Task: estimate the r2SCAN+D3(BJ) result for the Sb<sub>Ge</sub> defect (next to 6 Se) in SnGeSSe<sub>3</sub> (P3m1) (substituted fraction x = 1/6).
Answer: lattice parameter along the a axis 3.691 Å, unit-cell edge length c 24.55 Å, mean distance between the dopant and its 6 nearest neighbours 2.731 Å and volume change per atom 1.745 %

Q: What does r²SCAN give for Ba<sub>2</sub>CoB<sub>2</sub>O<sub>6</sub> (R-3m)?
A: The lattice parameter along the a axis is 5.366 Å, the unit-cell edge length c is 16.41 Å, the ρ is 5.492 g/cc, the mean NN distance is 1.701 Å, the distance from boron to the closest atom in its first coordination shell is 1.387 Å and the longest B–X distance (X = first-shell neighbor) is 1.387 Å.

Task: estimate the r²SCAN result for the Re<sub>Nb</sub> defect in Ba<sub>3</sub>SrNb<sub>2</sub>O<sub>9</sub> (P-3m1) (25% Re-doped).
Answer: lattice parameter along the a axis 5.948 Å, unit-cell edge length c 7.567 Å, mean distance between the dopant and its 3 nearest neighbours 1.893 Å and volume change per atom -1.371 %

Task: estimate the r2SCAN+D3(BJ) result for CdI2-type SiS2 (P-3m1).
Answer: lattice parameter along the a axis 3.275 Å and unit-cell edge length c 5.848 Å

Q: What does r²SCAN give for RuCu<sub>8</sub> (I4/mmm) (at a pressure of 3 GPa)?
A: The lattice parameter along the a axis is 7.611 Å, the unit-cell edge length c is 3.595 Å, the ρ is 9.719 g/cc, the mean NN distance is 2.505 Å, the distance from ruthenium to the closest atom in its first coordination shell is 2.555 Å and the longest Ru–X distance (X = first-shell neighbor) is 2.561 Å.

Task: estimate the r²SCAN result for MgLa<sub>3</sub>Pt<sub>2</sub>AuIn<sub>2</sub> (Amm2).
Answer: lattice parameter along the a axis 4.225 Å, length of lattice vector b 13.40 Å, unit-cell edge length c 7.714 Å, ρ 9.564 g/cc, mean NN distance 2.946 Å and minimum nearest-neighbour distance 2.746 Å

Q: What does r2SCAN+D3(BJ) give for the Lu<sub>Ca</sub> defect in Ca<sub>2</sub>Bi<sub>2</sub>Se<sub>5</sub> (P-3m1) (substituted fraction x = 1/8)?
A: The lattice parameter along the a axis is 4.185 Å, the unit-cell edge length c is 16.47 Å, the mean distance between the dopant and its 6 nearest neighbours is 2.834 Å and the volume change per atom is 0.324 %.

Task: estimate the GGA-PBEsol result for EuFe<sub>5</sub> (P6/mmm).
Answer: lattice parameter along the a axis 4.956 Å, unit-cell edge length c 3.867 Å, ρ 8.706 g/cc, mean NN distance 2.481 Å and mean interatomic distance between europium and its 18 nearest neighbouring atoms 3.049 Å

Q: What does HSE give for Mg2Sn2GeO8 (C2/m)?
A: The lattice parameter along the a axis is 11.68 Å, the length of lattice vector b is 3.092 Å and the unit-cell edge length c is 9.832 Å.

Task: estimate the r²SCAN result for AuAlSe<sub>2</sub> (R-3m).
Answer: lattice parameter along the a axis 3.752 Å, unit-cell edge length c 22.54 Å, ρ 6.921 g/cc and mean NN distance 2.448 Å

Task: estimate the r²SCAN result for the Al<sub>Ge</sub> defect in Sc<sub>4</sub>Ge<sub>2</sub>O (I4/mmm) (substituted fraction x = 1/10).
Answer: lattice parameter along the a axis 4.158 Å, unit-cell edge length c 14.74 Å, mean distance between the dopant and its 9 nearest neighbours 2.959 Å and volume change per atom 0.627 %

Measurements on ZrIr (Pm-3m) find a = 3.318 Å (B2).
Task: estimate the BLYP result for ZrIr (Pm-3m).
Answer: lattice parameter along the a axis 3.353 Å